At the LAK level, ScInN2 in Cm, no. 8 shows a volume of the conventional unit cell of 296.5 Å³, a number of atoms in the cell of 24 and a volume per atom of 12.35 Å³.
According to AM05, cristobalite-type boron arsenate has a unit-cell volume of 137.1 Å³ and a number of formula units Z of 2.
At the EAM (force field) level, Ta3WMo2 in P4/mmm shows a unit cell volume (6 atoms) of 100.4 Å³.
According to r2SCANh, Lu15MgTi7SbO40 in P1 has a cell volume V of 883.2 Å³ and a number of formula units Z of 1.
At the PET-OMat-S+D3(BJ) (machine-learned potential) level, BaFCl in P4/nmm, no. 129 shows a unit cell volume (Z = 2) of 141.6 Å³ and a volume per atom of 23.60 Å³.
According to SevenNet-l3i5 (machine-learned potential), HfZrTaNbGe2 in C2/c, no. 15 has a unit-cell volume of 444.9 Å³, a number of formula units Z of 4 and a volume per atom of 18.54 Å³.
According to DFT (PBE), YAgOS in I-4m2, no. 119 has a unit-cell volume of 293.5 Å³ and a number of formula units Z of 4.
At the PET-OMat-S (machine-learned potential) level, Nb5Mo in Cmmm shows a cell volume V of 213.9 Å³ and a number of atoms in the cell of 12.
At the DFT (PBEsol) level, Tl2TaSI5 in I4mm, no. 107 shows a cell volume V (Z = 2) of 639.8 Å³.
According to r2SCAN meta-GGA, ThOs4B4 in P42/n, no. 86 has a volume of the unit cell (Z = 2) of 230.8 Å³.
At the r2SCAN meta-GGA level, Ag28O9 in P-42m shows a volume of the unit cell (Z = 1) of 644.9 Å³.
At the r2SCAN meta-GGA level, NiPd5Hg4 in P4/mmm shows a unit cell volume (20 atoms) of 332.0 Å³.
According to r2SCAN+D4, CaMg5As4 in P-3m1 has a volume of the unit cell of 219.9 Å³ and a number of atoms in the cell of 10.
According to optPBE-vdW, ZrRuFeSn in F-43m, no. 216 has a volume of the unit cell (Z = 4) of 260.7 Å³ and a volume per atom of 16.29 Å³.
At the SevenNet-l3i5 (machine-learned potential) level, TiNb2CN2 in P3m1, no. 156 shows a unit cell volume (6 atoms) of 64.18 Å³.
According to r2SCAN meta-GGA, Hf2Zr2C3 in C2/m, no. 12 has a unit cell volume (Z = 2) of 204.5 Å³.